Zn3Cd3S2Te4 in #8
functional: LDA
remark: doubtful: it includes the strain energy of another functional's geometry
formation energy: -0.36 eV per atom

Zn8Ag3Ca3(1 2 3) surface in #71
functional: RPBE
remark: relaxed again to a volume 9% larger than its try's
adsorption energy of N by RPBE: -0.09 eV

wurtzite CdSe in P63mc, Ni on Cd's site
functional: r2SCAN+rVV10 with HSE06 band edges
zero phonon line (electron capture at charge +1): 1.33 eV
relaxation energy (electron capture at charge +1): 0.23 eV
mean phonon energy (electron capture at charge +1): 20 meV
lower bound on the Huang Rhys factor (electron capture at charge +1): 11.5
classical barrier to nonradiative capture (electron capture at charge +1): 1.31 eV
emission peak if radiative (electron capture at charge +1): 1.10 eV

AuFeO in #8
functional: r2SCAN
net spin moment (with spin-orbit coupling): 1.95 μB per formula unit